Simulation summary

We ran r2SCAN meta-GGA on Hf$_{6}$CoGe$_{2}$ (hafnium cobalt germanide) in P-62m and found that its plasma frequency is 3.55 eV, its √⟨v_F²⟩ is 3.21 ×10⁵ m/s, its ρλ is 13.0 ×10⁻¹⁶ Ω m², its min. plasma freq. is 2.29 eV, its maximum plasma energy ħω_p is 5.22 eV and its ρ × λ (best axis) is 6.18 ×10⁻¹⁶ Ω m².